Simulation summary

With r²SCAN+rVV10, we obtain for Cs4Pm3TbSe8 (space group R-3m) a unit-cell volume (hexagonal axes, 48 atoms) of 1597 Å³.
Calculations on Mn2STe (space group R-3m) with PET-OMat-S (machine-learned potential) yield a unit-cell volume (hexagonal axes) of 229.0 Å³ and a number of formula units Z of 3.